Simulation summary

Crystal & Symmetry & Functional & Remark & Result \\
\hline
Na2FeH2F8 & C2/m & r²SCAN+U & - & density of states effective mass for electrons 8.9 m_0; effective density of states in the conduction band at 300 K 6.6e+20 cm⁻³; separation between the spin-up and spin-down conduction band minima 1.63 eV; valence-band hole effective mass 12 m_0; valence-band density-of-states effective mass 5.5 m_0; effective density of states at the valence band edge at 300 K 3.2e+20 cm⁻³ \\
La2RhSi3 & P6/mmm & r2SCAN & - & worst-axis resistivity scaling figure of merit ρ_0 × λ 35.9 ×10⁻¹⁶ Ω m² \\
Lu2MoO6 & C2/c & HSE06 & - & calculated smallest direct band-gap energy E_g,dir 3.46 eV; calculated E_g^SOC 3.44 eV; ρ 8.14 g/cc; formation energy ΔE_cp relative to the most competing phases 19 meV per atom \\
ordered In0.25Ga0.25Al0.5N & R-3m & PBEsol & - & atomic volume 9.6 Å3/atom \\
TiNb3Co4Ge4 & P-43m & r2SCAN & the magnetic order is undecided & net spin moment 0.00 μB/atom \\
Nb3C4 & Immm & r2SCAN & - & ρ 7.418 g/cc; mean nearest-neighbour distance 1.999 Å; lattice constant a 2.953 Å; lattice parameter b 3.799 Å; unit cell dimension c 13.04 Å; mean distance between the C site and its first-shell neighbors 2.053 Å \\
Ba2GdNbO6 & I4/m & r²SCAN+rVV10 & - & E_form -3.41 eV atom⁻¹ \\
C10H10Br2Cu2N2 & P-1 & r²SCAN+rVV10 & - & atomic volume 10.6 Å3/atom \\
ZrTiZnGa & I-4m2 & PBEsol & - & density of states N(E) averaged over approximately E_F ± 0.2 eV 0.788 states/eV per atom; average Fermi velocity 3.222 10⁵ m/s; modulus of rigidity (Hill average) 50.82 GPa; E_Hill 133.7 GPa; C11 179.0 GPa; C12 76.71 GPa \\
C10H11N3O3 & Cc & r²SCAN+rVV10 & - & stiffness coefficient c46 -1.7 GPa \\
C10H8CoN6O4S2 & P-1 & r²SCAN+rVV10 & - & occupation n_3d per Co atom 7.2; occupied Co 3d band centre relative to the VBM -2.28 eV; occupation n_2p per C atom 2.4; occupied C 2p band centre relative to the VBM -6.36 eV; occupation n_2p per O atom 4.5; occupied O 2p band centre relative to the VBM -4.56 eV \\
largely disordered LaMo–ZrO2 interface, with 2 interfacial O atoms per nm² & - & r²SCAN with HSE06 band edges & a learned potential made the glass; doubtful & Φ_Bp 4.365 eV \\